Calculated properties

Crystal, Symmetry, Theory, Remark, Result
K₃(HF)₂(HSO₄)(SO₄), "C2, no. 5", DFT-r2SCAN, -, conventional cell volume 974.2 Å³; number of formula units Z 4; volume per atom 13.53 Å³
TaHf7N4, P3m1, DFT-HSE06, -, volume of the unit cell (12 atoms) 182.4 Å³
SrMg₆In₂, "P4/mmm, no. 123", DFT-r2SCAN, -, conventional cell volume (9 atoms) 231.2 Å³
Pt, "Fm3̄m, no. 225", DFT-r2SCAN, -, unit cell volume 61.16 Å³; number of atoms in the cell 4
MnGa₄, "Im3̄m, no. 229", DFT-PBEsol, -, unit cell volume 167.4 Å³; number of formula units Z 2
RbSiH2, C2, DFT-PBEsol, -, cell volume (Z = 4) 369.8 Å³
ZnPdO₃, "R3̄, no. 148", DFT-r2SCAN, -, unit cell volume (hexagonal axes) 317.7 Å³; number of formula units Z 6
HgSnSTe, "R3m, no. 160", MACE-MPA-0 (machine-learned potential), -, "unit-cell volume (hexagonal axes, Z = 3) 323.7 Å³"
Fe₇Al₂, "P3̄m1, no. 164", r2SCAN+rVV10, -, unit-cell volume 107.3 Å³; number of formula units Z 1; volume per atom 11.92 Å³
Ga₁₆W₂O₂₄Se₃S, "Cm, no. 8", HSE06+D3, -, cell volume (92 atoms) 1064 Å³; volume per atom 11.56 Å³
Sc₄Zr₅, "I4/mmm, no. 139", DFT-r2SCAN, -, unit cell volume (Z = 2) 426.1 Å³; volume per atom 23.67 Å³
SrCu4Sn2, I4/mcm, DFT-HSE06, -, unit cell volume 529.5 Å³; number of atoms in the cell 28
In₄Cd₃, "R3̄m, no. 166", DFT-r2SCAN, -, "cell volume V (hexagonal axes, Z = 3) 531.0 Å³"
ScMo₃B₈, "Fmmm, no. 69", DFT-r2SCAN, -, volume of the unit cell (48 atoms) 426.2 Å³
SrVCoAs₂, "I4̄m2, no. 119", DFT-r2SCAN, -, unit cell volume 200.3 Å³; number of formula units Z 2; volume per atom 20.03 Å³
CdZr₃Se, "Cmcm, no. 63", DFT-HSE06, -, unit cell volume 443.3 Å³; number of formula units Z 4; volume per atom 22.17 Å³
Li₃MgBiSe, "R3m, no. 160", r2SCAN+rVV10, -, "unit cell volume (hexagonal axes, 18 atoms) 398.7 Å³"
Mg4NiCu, P6222, DFT-r2SCAN, -, unit cell volume (Z = 3) 309.6 Å³
Ni₃GeSi₂, "P2₁/m, no. 11", DFT-r2SCAN, -, unit cell volume 142.9 Å³; number of formula units Z 2
MgCl₂, "I4̄2d, no. 122", N12, doubtful: it relaxed to a cell whose proportions differ from the given one's by over 8%, unit cell volume 441.2 Å³; number of atoms in the cell 12
Ba₂SnTiO₆, "Fm3̄m, no. 225", DFT-r2SCAN, -, cell volume V (Z = 4) 537.8 Å³; volume per atom 13.45 Å³
MgMnRh₄O₈, "F4̄3m, no. 216", MACE-MPA-0 (machine-learned potential), -, cell volume (Z = 4) 657.9 Å³; volume per atom 11.75 Å³
GePH, "R3m, no. 160", HSE06+D3, -, cell volume V (hexagonal axes) 156.5 Å³; number of atoms in the cell 9; volume per atom 17.39 Å³
Pt₂Cu₃, "I4/mmm, no. 139", DFT-PBEsol, -, unit cell volume (10 atoms) 128.8 Å³
MgCdSiS₄, "I4̄, no. 82", DFT-r2SCAN, -, unit cell volume 319.1 Å³; number of atoms in the cell 14; volume per atom 22.79 Å³
Ti2TaSn, Ama2, r2SCAN+SOC, -, volume of the unit cell 289.1 Å³; number of formula units Z 4; volume per atom 18.07 Å³
RhCo₂, "P3̄m1, no. 164", PET-OMat-S (machine-learned potential), -, unit-cell volume 36.59 Å³; number of atoms in the cell 3; volume per atom 12.20 Å³
MgZnO2, Cm, rigid-ion Morse (force field), -, conventional cell volume 284.2 Å³; number of formula units Z 6
ZrCu, "P4/nmm, no. 129", MEAM (force field), -, unit cell volume 68.97 Å³; number of atoms in the cell 4
LaScNb2O8, C2, DFT (LDA), -, unit cell volume 284.0 Å³; number of atoms in the cell 24
Ca₂H₃Br, "P3̄m1, no. 164", SOGGA, -, unit cell volume (6 atoms) 86.09 Å³; volume per atom 14.35 Å³
Ag₂Ga₂Se₃S, "C2, no. 5", PET-MAD-S 1.6 (machine-learned potential), -, unit cell volume 381.6 Å³; number of atoms in the cell 16; volume per atom 23.85 Å³